DFT results

compound & symmetry & functional & remark & result \\
\hline
KNaO & P$\bar{6}$2m & r²SCAN & - & magnetic moment 0.00 μB per formula unit \\
TiMo$_{3}$ & Fm$\bar{3}$m & r²SCAN & - & magnetic moment 0.00 μB/formula unit \\
CuNiF$_{5}$ & C2 & r2SCAN+U & - & total spin moment 0.00 μB per formula unit \\
NaBiTiO$_{4}$ & P2$_{1}$/c & r2SCAN+rVV10 & - & total magnetic moment per formula unit 0.00 μB \\
ScZrSi & P$\bar{6}$2m & r²SCAN & - & total spin moment 0.00 μB/formula unit \\
MnInAl & Pmmm & r²SCAN & - & total spin moment per formula unit 0.00 μB \\
orthorhombic calcium zirconate & - & r²SCAN & - & total magnetic moment 0.00 μB per formula unit \\
Co$_{4}$PtNi & Pmm2 & BEEF-vdW & another spin order may be lower & net moment per formula unit 7.89 μB \\
BiCrTeO$_{6}$ & P$\bar{3}$1c & r2SCAN+U & - & total magnetic moment 0.00 μB per formula unit \\
HgTaS$_{2}$ & P$\bar{6}$m2 & r²SCAN & - & total magnetic moment 0.00 μB/formula unit \\
AlSeI & Pmn2$_{1}$ & r2SCAN+rVV10 & - & net magnetic moment 0.00 μB per formula unit \\
La$_{2}$Ru$_{2}$Al$_{2}$B & I4/mmm & GGA-PBEsol & - & total spin moment 0.00 μB/formula unit \\
alpha-silver gallium oxide & - & r2SCAN+rVV10 & - & total spin moment 0.00 μB/formula unit \\
PuIn$_{2}$ & Fd$\bar{3}$m & rMS-RPBEl & another spin order may be lower & total magnetic moment 6.0 μB/formula unit \\
CdLa$_{2}$MnO$_{6}$ & R$\bar{3}$ & HLE17 & another spin order may be lower & magnetic moment 3.0 μB/formula unit \\
Ba6IrAg & P-31c & r²SCAN & - & total magnetization per formula unit 0.57 Bohr magnetons \\
La$_{4}$Rh$_{3}$Au & Pmm2 & r²SCAN & - & total magnetic moment 0.00 μB/formula unit \\
Cs2Mo3As3 & P-6m2 & r2SCAN+rVV10 & - & net moment per formula unit 0.00 μB \\
wurtzite magnesium telluride & - & HSE & - & magnetic moment 0.00 μB per formula unit \\
Cs$_{7}$(CN)Br$_{6}$ & P1 & r²SCAN & - & total magnetization per formula unit 0.00 Bohr magnetons \\
HfMo$_{2}$TiO$_{8}$ & P2/m & GGA-PBE & another spin order may be lower & net magnetic moment 4.00 μB/formula unit \\
VCo3N & P4/mmm & LDA & another spin order may be lower & magnetic moment 2.98 μB per formula unit \\
LiCoN & Pmma & r²SCAN & - & magnetic moment 0.00 μB per formula unit \\
Sc11CrW12O48 & P2/m & r2SCAN+U & - & total spin moment per formula unit 0.00 μB \\